First-principles data

Crystal  Symmetry  Case  Functional  Remark  Result
NaSi3BO8  P21  -  HSE06  -  calculated least direct gap 7.46 eV
Al3Si  Cmmm  -  r2SCAN  -  density 2.56 g/cm³; energy above competing phases 61 meV/atom; cohesive energy 3.80 eV/atom; states at Fermi level 0.29 per eV per atom
ZnCaSr  P4/nmm  -  r2SCAN  -  interband ε2 (3 eV) 3.1; interband ε2 (5 eV) 3.7
ThSmN2  R-3m  -  PBEsol  -  density 10.42 g/cm³; energy above competing phases 4 meV/atom; states at Fermi level 0.29 per eV per atom
Ba2CaMoO6  Fm-3m  -  r2SCAN  -  energy above hull 0.0 meV/atom; cohesive energy 5.83 eV/atom; density 5.70 g/cm³
ordered HgSe0.5Te0.5  R3m  constrained to the Cd2SeTe lattice  PBEsol  -  lowest optical phonon at the zone centre (negative if imaginary) 16.38 cm⁻¹
BiPd4BaAs2  P4/mmm  -  r2SCAN  -  interband ε2 (3 eV) 7.3; interband ε2 (5 eV) 7.2
Mn3Fe4Co8Ge  Pm-3m  -  r2SCAN  -  density 8.39 g/cm³; energy above competing phases 28 meV/atom; cohesive energy 4.59 eV/atom; states at Fermi level 0.21 per eV per atom
Ca2InN  Cmcm  holes  HSE06 + SOC  -  Seebeck coefficient at 900 K (doping 1e+18 per cm³) 17 μV/K; Seebeck coefficient at 900 K (doping 1e+19 per cm³) 17 μV/K; Seebeck coefficient at 900 K (doping 1e+20 per cm³) 18 μV/K; Seebeck coefficient at 900 K (doping 1e+21 per cm³) 19 μV/K
InIrHf  P-62m  -  r2SCAN  -  resistivity times mean free path along worst axis 48.9 ×10⁻¹⁶ Ω m²; spin polarisation of current 13 %
Cu3RhHf2  P4mm  -  r2SCAN  -  states at the Fermi level 0.41 per eV per atom
Nd4PrN5  I4  -  r2SCAN  -  electron density of states mass 0.18 m_e; effective density of conduction states at 300 K 1.9e+18 per cm³; distance to the next conduction band 1.30 eV; hole mass 0.54 m_e; hole density of states mass 1.5 m_e; effective density of valence states at 300 K 4.7e+19 per cm³
In3AgSb2Te2  P-4m2  holes  r2SCAN + SOC  The undoped crystal's own electrons and holes change the coefficient by 10 μV/K or more up to 10¹⁹ per cm³ at 300 K, up to 10¹⁹ at 600 K and up to 10²⁰ at 900 K, and the second set's often at heavier doping and lower temperature too. Those values, of which some even have their sign reversed, hang on the gap, and on giving electrons and holes the same relaxation time. r2SCAN usually makes a gap too narrow. HSE06 gives these bands a gap of 0.27 eV  Seebeck coefficient at 900 K (doping 1e+18 per cm³) -80 μV/K; Seebeck coefficient at 900 K (doping 1e+20 per cm³) 186 μV/K; Seebeck coefficient at 900 K (doping 1e+21 per cm³) 84 μV/K
YFePdSi2  I-4m2  -  r2SCAN  -  mean Bader basin volume (Y) 15.0 Å³; mean Bader basin volume (Fe) 13.8 Å³; mean Bader basin volume (Pd) 19.5 Å³; mean Bader basin volume (Si) 16.8 Å³
IrCoTi2La  Cmcm  -  HSE06  -  energy of formation -0.4 eV/atom
BeCd3Te4  I-42m  -  r2SCAN+rVV10  -  energy above hull 15 meV/atom; cohesive energy 2.72 eV/atom; density 5.73 g/cm³; formation energy with spin-orbit coupling -0.479 eV/atom